Formula, Symmetry, Case, Method, r²SCAN-calculated harmonic lattice heat capacity Cv at 298 K [J/(mol K)], measured
Zr₂Sm₂O₇, Fd3̄m, -, "r²SCAN, harmonic, at constant volume", 219, heat capacity 224.33 J/(mol K) (298 K)
Tb11CdAuGe8Si3O42, P-3m1, element: Ge, "r²SCAN, harmonic, at constant volume", 1208, -